{"formula": "Si3CGe2", "sg": "No. 8", "xc": "GFN1-xTB (tight binding)", "conventional cell volume (Z = 4) [Å³]": 443.7}
{"formula": "FeZrI6", "sg": "P-31m", "xc": "r2SCAN+U+rVV10", "unit cell volume [Å³]": 299.0, "number of formula units Z": 1, "volume per atom [Å³]": 37.37}
{"formula": "K2ReI6 (potassium rhenium iodide)", "sg": "No. 225", "xc": "r2SCAN", "cell volume (Z = 4) [Å³]": 1470}
{"formula": "ErFe4Si2 (erbium iron silicide)", "sg": "No. 58", "xc": "r2SCAN", "cell volume V (14 atoms) [Å³]": 196.0, "volume per atom [Å³]": 14.00}
{"formula": "CdAu2Al intermetallic", "sg": "No. 8", "xc": "PET-OMAD-S (machine-learned potential)", "cell volume V (Z = 2) [Å³]": 139.2}
{"formula": "La6MgAg5 intermetallic", "sg": "No. 71", "xc": "r2SCAN", "volume of the conventional unit cell [Å³]": 678.0, "number of formula units Z": 2, "volume per atom [Å³]": 28.25}
{"formula": "Mg5As2O10", "sg": "No. 2", "xc": "PBE", "unit cell volume [Å³]": 187.9, "number of atoms in the cell": 17}
{"formula": "In2SiO5", "sg": "No. 15", "xc": "HSE06", "unit cell volume [Å³]": 798.1, "number of formula units Z": 8}
{"formula": "Lu2BiSbO8", "sg": "No. 5", "xc": "r2SCAN+rVV10", "conventional cell volume (Z = 2) [Å³]": 293.1}
{"formula": "PtIn4Te2 (platinum indium telluride)", "sg": "No. 140", "xc": "r2SCAN", "unit cell volume [Å³]": 740.3, "number of atoms in the cell": 28}
{"formula": "rock-salt InAs", "sg": "No. 225", "xc": "GFN1-xTB (tight binding)", "volume of the conventional unit cell (8 atoms) [Å³]": 157.0, "volume per atom [Å³]": 19.62}
{"formula": "Sc2Co5IrB4 (scandium cobalt iridium boride)", "sg": "No. 65", "xc": "r2SCAN", "volume of the unit cell [Å³]": 252.8, "number of formula units Z": 2}
{"formula": "tetragonal scheelite BiVO4", "sg": "No. 88", "xc": "r2SCAN+U+rVV10", "volume of the unit cell (24 atoms) [Å³]": 301.7}
{"formula": "Au2AsPS8", "sg": "No. 5", "xc": "LDA", "unit cell volume [Å³]": 518.1, "number of formula units Z": 2}
{"formula": "4H-ZnS", "sg": "No. 186", "xc": "PBE", "unit cell volume [Å³]": 161.4, "number of formula units Z": 4}
{"formula": "CoAg2Cu", "sg": "Pmm2", "xc": "PBEsol", "cell volume [Å³]": 55.79, "number of formula units Z": 1}